Simulation summary

amorphous Si47Mg31Y22 oxide
functional: r2SCAN
remark: a learned potential made the glass
formation energy: -3.140 eV/atom

amorphous Si69Y31 oxynitride with 29% N
functional: r2SCAN
remark: a learned potential made the glass
formation energy: -2.599 eV/atom